Within HSE, lithium copper fluoride (Li3CuF6) (P21/c) is found to have a total spin moment per formula unit of 2.0 μB. Within r²SCAN, iron gold palladium antimonide (FeAu4PdSb) (P4/mmm) (remark: not the ground state) is found to have a total spin moment per formula unit of 0.00 μB. KNaSeO3 (P63) was studied in GGA-PBE, where its total spin moment per formula unit equals 0.00 μB. Sc2Cd3In3 intermetallic (Pmmm) was studied in r²SCAN, where its total spin moment per formula unit equals 0.00 μB. palladium selenide (Pd4Se) (P-421c) was studied in HSE, where its total spin moment per formula unit equals 0.00 μB. Within HSE12s, Ba3PdPt2Mn3Ga3 (Cm) (remark: another spin order may be lower) is found to have a total spin moment per formula unit of 12.82 μB. Ca3Ir4Ga4 intermetallic (I-43m) was studied in r²SCAN, where its total spin moment per formula unit equals 0.00 μB. CaZn2MnN16H32Cl8 (P2/m) was studied in r2SCAN+rVV10 (remark: the magnetic order is undecided), where its total spin moment per formula unit equals 5.00 μB. LaCo2SbAs (Fmm2) was studied in PBEsol+SOC (remark: another spin order may be lower), where its total spin moment per formula unit equals 1.67 μB. Zr4CoGa intermetallic (P4/mcc) was studied in r²SCAN, where its total spin moment per formula unit equals 0.00 μB. La4B2N5 (C2/m) was studied in r²SCAN, where its total spin moment per formula unit equals 0.00 μB. Within HSE, Cu2BeSiTeS3 (Pc) is found to have a total spin moment per formula unit of 0.00 μB. Within r²SCAN, Mn2Co3Al (Cmmm) is found to have a total spin moment per formula unit of 8.10 μB. Eu2Pd3AuGa4 intermetallic (P4mm) was studied in r²SCAN (remark: the magnetic order is undecided), where its total spin moment per formula unit equals 0.00 μB. Within r2SCAN+U, NiW3(PO4)6 (P1) is found to have a total spin moment per formula unit of 0.00 μB. Within r²SCAN, K2Zr6O6N3 (P-31m) is found to have a total spin moment per formula unit of 0.00 μB. Within PBE0, pyrochlore yttrium hafnate (Fd-3m) is found to have a total spin moment per formula unit of 0.00 μB. LaRhBi intermetallic (Pnma) was studied in GGA-PBEsol, where its total spin moment per formula unit equals 0.00 μB. Within HSE, AgZnF3 (Pnma) is found to have a total spin moment per formula unit of 0.00 μB. niobium oxide (Nb6O) (C2/m) was studied in GGA-PBEsol, where its total spin moment per formula unit equals 0.00 μB. Within GGA-PBEsol, Hf2ZrTa3Cr6 intermetallic (Cmmm) (remark: another spin order may be lower) is found to have a total spin moment per formula unit of 3.34 μB. Within GGA-PBEsol, MnSTe (P-6m2) (remark: not the ground state) is found to have a total spin moment per formula unit of 2.99 μB. Within r2SCAN+rVV10, chalcopyrite BeGeP2 is found to have a total spin moment per formula unit of 0.00 μB. Within r²SCAN, NiPt intermetallic (R-3m) is found to have a total spin moment per formula unit of 1.11 μB.